DFT results

According to r2SCAN, 193Ir Mössbauer spectroscopy of orthorhombic Ir2In2Ga (space group Ibam) has an Ir Mössbauer isomer shift with respect to iridium metal of -0.81 mm/s. At the r2SCAN level, 193Ir Mössbauer spectroscopy of tetragonal ScCoIr2B (space group P4/mmm) shows an Ir Mössbauer isomer shift with respect to iridium metal of 0.21 mm/s. According to r2SCAN+rVV10, 193Ir Mössbauer spectroscopy of cubic Cs2TlIrCl6 (space group Fm-3m) has an Ir Mössbauer isomer shift with respect to iridium metal of -2.03 mm/s and a Mössbauer quadrupole splitting of iridium of 0.00 mm/s. At the r2SCAN level, 193Ir Mössbauer spectroscopy of tetragonal ordered Hf0.5Zr0.5FeIrAl (space group P-4m2) shows an Ir Mössbauer isomer shift with respect to iridium metal of 0.82 mm/s. According to r2SCAN, 193Ir Mössbauer spectroscopy of hexagonal Y3Ir2AuIn3 (space group P-62m) has an Ir Mössbauer isomer shift with respect to iridium metal of 1.00 mm/s. According to r2SCAN, 193Ir Mössbauer spectroscopy of monoclinic CuIrAsO6 (space group C2/c) has an Ir Mössbauer isomer shift with respect to iridium metal of -0.05 mm/s. At the r2SCAN level, 193Ir Mössbauer spectroscopy of monoclinic La8IrCu2 (space group C2/m) shows an Ir Mössbauer isomer shift with respect to iridium metal of 2.42 mm/s.